Calculated properties

CdS (01-12) surface (R3m), top layer a half layer of Cd, then S, from the bulk band edges; HSE06 hybrid DFT; E_vac − E_CBM 4.71 eV; vs experimental value: CdS (P63mc): surface electron affinity = 4.5 eV (n-type)
GeO3Sn (R-3), two-dimensional structure, layer count 2; DFT-LDA; E_vac − E_CBM 2.87 eV
Lu4O12Zr3 (1-32) surface (P1), top layer Lu4Zr3O11, then O, from the bulk band edges; HSE06 hybrid DFT; E_vac − E_CBM 0.66 eV
FeAl2F9 (P-3m1), (10-10) surface, ending in half a plane of F over AlF, 2 F and FeF, from the bulk band edges; HSE06 hybrid DFT; E_vac − E_CBM 6.82 eV
PbSr3Te4 (110) surface (P4/mmm), 6.6 Å slab; DFT-LDA; E_vac − E_CBM 3.07 eV
FLaO3Si (10-10) surface (P-62c), top layer 2 O, then 2 La, from the bulk band edges; r2SCAN meta-GGA; E_vac − E_CBM 0.67 eV
N2TeTh2 (101) surface (I4/mmm), top layer Th, then N, from the bulk band edges; HSE06 hybrid DFT; E_vac − E_CBM 0.90 eV
BaAl4O7 (Pnma), (010) surface, ending in Al over 2 O, from the bulk band edges; HSE06 hybrid DFT; E_vac − E_CBM 2.02 eV